r²SCAN gives Sc3MgC [Pm-3m] a colour parameter L* of 77, a redness (a*) of -2, a CIELAB b* of 1 and a chroma (C*ab) of 2.

r2SCAN+rVV10 predicts that Sn2SiO6 [Pnma] has a ΔHf of -2.1 eV atom⁻¹.

r2SCAN+rVV10 predicts that Sc4C2S [Cmcm] has a largest local moment of 0.13 μB, a volume magnetization μ0M of 0.00 T, an absolute value of the spin polarization at EF of 0.00 % and an E(lowest non-FM order) − E(FM) of -24 meV per magnetic atom.

r2SCAN+rVV10 predicts that RbGeTaSe5 [P-1] has a ΔHf of -0.8 eV atom⁻¹.